{"formula": "BaZn2(BO3)2", "sg": "P212121", "xc": "r²SCAN", "wavenumber of the highest-lying longitudinal polar phonon [cm-1]": 1410}
{"formula": "W3Se4S2", "sg": "P-6m2", "xc": "r2SCAN and r2SCAN+rVV10", "wavenumber of the highest-lying longitudinal polar phonon [cm-1]": 426}
{"formula": "Ca3AsP", "sg": "P21/c", "xc": "r2SCAN and r2SCAN+rVV10", "wavenumber of the highest-lying longitudinal polar phonon [cm-1]": 331}
{"formula": "InAlTe3", "sg": "Cc", "xc": "r2SCAN and r2SCAN+rVV10", "wavenumber of the highest-lying longitudinal polar phonon [cm-1]": 362}
{"formula": "SrSeO3", "sg": "P21/c", "xc": "r²SCAN", "wavenumber of the highest-lying longitudinal polar phonon [cm-1]": 857}
{"formula": "Eu3AuO6", "sg": "P-1", "xc": "PBEsol+U", "wavenumber of the highest-lying longitudinal polar phonon [cm-1]": 662}
{"formula": "AgZn2InTe4", "sg": "I-42m", "xc": "r2SCAN and r2SCAN+rVV10", "wavenumber of the highest-lying longitudinal polar phonon [cm-1]": 193}
{"formula": "Lu2S3", "sg": "R-3c", "xc": "r²SCAN", "wavenumber of the highest-lying longitudinal polar phonon [cm-1]": 338}
{"formula": "RuSiP3O11", "sg": "R-3c", "xc": "r2SCAN and HSE06", "wavenumber of the highest-lying longitudinal polar phonon [cm-1]": 1328}
{"formula": "In2CrF6", "sg": "P-1", "xc": "r2SCAN+U and HSE06", "wavenumber of the highest-lying longitudinal polar phonon [cm-1]": 584}
{"formula": "ZnBeS2", "sg": "Cm", "xc": "r²SCAN", "wavenumber of the highest-lying longitudinal polar phonon [cm-1]": 607}
{"formula": "Sn2TeSe6", "sg": "C2/m", "xc": "r2SCAN and r2SCAN+rVV10", "wavenumber of the highest-lying longitudinal polar phonon [cm-1]": 252}
{"formula": "IrSb2", "sg": "P21/c", "xc": "r²SCAN", "wavenumber of the highest-lying longitudinal polar phonon [cm-1]": 234}
{"formula": "2H-AgFeO2", "sg": "P63/mmc", "xc": "r2SCAN+U and HSE06", "wavenumber of the highest-lying longitudinal polar phonon [cm-1]": 651}
{"formula": "MnGe2F6", "sg": "P21/c", "xc": "r2SCAN+U and HSE06", "wavenumber of the highest-lying longitudinal polar phonon [cm-1]": 578}
{"formula": "Ba2OBr2", "sg": "Ibam", "xc": "r2SCAN and r2SCAN+rVV10", "wavenumber of the highest-lying longitudinal polar phonon [cm-1]": 410}
{"formula": "Na6PbO5", "sg": "I4mm", "xc": "r²SCAN", "wavenumber of the highest-lying longitudinal polar phonon [cm-1]": 566}
{"formula": "H-type La2Si2O7", "xc": "r²SCAN", "wavenumber of the highest-lying longitudinal polar phonon [cm-1]": 1054}
{"formula": "LaMnTeO6", "sg": "C2/c", "xc": "r2SCAN+U and HSE06", "wavenumber of the highest-lying longitudinal polar phonon [cm-1]": 756}
{"formula": "Ba2InSbTe5", "sg": "Pnma", "xc": "r2SCAN and r2SCAN+rVV10", "wavenumber of the highest-lying longitudinal polar phonon [cm-1]": 188}
{"formula": "K3As", "sg": "P63/mmc", "xc": "r2SCAN and r2SCAN+rVV10", "wavenumber of the highest-lying longitudinal polar phonon [cm-1]": 159}
{"formula": "AgGa3As2Se2", "sg": "P-4m2", "xc": "r²SCAN", "wavenumber of the highest-lying longitudinal polar phonon [cm-1]": 285}
{"formula": "ZnMnO(AsO4)", "sg": "Pnma", "xc": "r2SCAN+U and HSE06", "wavenumber of the highest-lying longitudinal polar phonon [cm-1]": 946}
{"formula": "La3AsS6", "sg": "Cmc21", "xc": "r2SCAN and r2SCAN+rVV10", "wavenumber of the highest-lying longitudinal polar phonon [cm-1]": 366}